We ran rev-vdW-DF2 on KV₄O₁₀ (Cmcm) (remark: in its own antiferromagnetic order) and found that its net moment is 0.00 μB/atom.
When LiNd₄AgO₈ (Cmmm) is calculated with r²SCAN, the electron mass (along a) is 0.83 m_e and the electron mass (along c) is 0.83 m_e.